Simulation summary

| formula | space group | case | expt. | functional | result |
|---|---|---|---|---|---|
| hexagonal HfTe2 | No. 186 | - | - | r²SCAN+D3(BJ) | mean density of states in a window of roughly ±0.2 eV centred on EF 0.188 states/eV per atom |
| cubic Cs2NaCrCl6 | No. 225 | - | - | r²SCAN+U+rVV10 | energy above hull (E_hull) 0.0 meV atom⁻¹; density 3.45 g/cm³ |
| trigonal Ba2SeH2 | No. 164 | constrained to the Sr2SeH2 lattice | - | GGA-PBEsol | frequency of the lowest Γ-point optical mode (negative values denote imaginary frequencies) 85.40 cm-1; average electronic part of the relative permittivity 5.472; directionally averaged long-wavelength refractive index 2.339 |
| monoclinic Cs4AuHCl2 | No. 10 | - | - | GGA-PBEsol | frequency of the lowest Γ-point optical mode (negative values denote imaginary frequencies) 23.87 cm-1 |
| monoclinic FeIn3Ti2O10 | No. 4 | - | - | r²SCAN+U | average Bader charge of Fe 1.96 e; average Bader charge of In 1.96 e; average Bader charge of Ti 2.40 e; average Bader charge of O -1.27 e |
| orthorhombic Cu2ZnSiS4 | No. 31 | at the r2SCAN geometry | band gap = 3.04 eV (orthorhombic, wurtzite-derived) | r²SCANh | computed energy gap 2.52 eV |
| hexagonal Hf4Mo5Mn3 | No. 187 | - | - | r²SCAN | largest local moment 3.17 μB; magnetization 0.00 T; unsigned degree of spin polarisation at EF 0.00 %; energy change from FM to the most stable non-FM ordering -111.1 meV per magnetic atom |
| tetragonal Rb2Ca2SbP | No. 99 | - | - | r²SCAN+rVV10 | zz component of the Ca electric-field-gradient tensor in its principal axis system -2.16 ×10²¹ V/m²; (Vxx − Vyy)/Vzz at the Ca site 0.83; Ca quadrupolar coupling constant CQ (absolute value) 2.13 MHz; highest zero-field quadrupole resonance frequency of the Ca nuclei 0.423 MHz; zz component of the Sb electric-field-gradient tensor in its principal axis system 7.22 ×10²¹ V/m²; (Vxx − Vyy)/Vzz at the Sb site 0.00 |